Task: estimate the DFT-HSE06 result for Cs2TeI (space group Cmcm).
Answer: calculated electronic band gap Eg with SOC included 0.00 eV

Task: estimate the DFT-HSE06 result for a random alloy of HfS1.256O0.744 (space group P-3m1).
Answer: calculated electronic band gap Eg with SOC included 2.71 eV

Task: estimate the DFT-HSE06 result for La2SbTe3 (space group P4/nmm, No. 129).
Answer: calculated electronic band gap Eg with SOC included 0.00 eV

Task: estimate the DFT-r2SCAN result for MgNb2Pt9 (space group P4/mmm).
Answer: calculated electronic band gap Eg with SOC included 0.00 eV

Q: What does r²SCAN+rVV10 give for CaPtBr5 (space group C2/c, No. 15)?
A: The calculated electronic band gap Eg with SOC included is 0.00 eV.

Q: What does r²SCAN+rVV10 give for BaBiNpO2 (space group P1)?
A: The calculated electronic band gap Eg with SOC included is 0.00 eV.

Q: What does DFT-r2SCAN give for Zr2Ta4Ga3C3 (space group C2/c, No. 15)?
A: The calculated electronic band gap Eg with SOC included is 0.00 eV.

Task: estimate the DFT-r2SCAN result for TaNi9Si2 (space group P4/mmm).
Answer: calculated electronic band gap Eg with SOC included 0.00 eV

Task: estimate the r²SCAN+rVV10 result for La12Sn5S28 (space group P1, No. 1).
Answer: calculated electronic band gap Eg with SOC included 1.84 eV

Q: What does DFT-r2SCAN give for Ti2Ta2Mo (space group C2/m, No. 12)?
A: The calculated electronic band gap Eg with SOC included is 0.00 eV.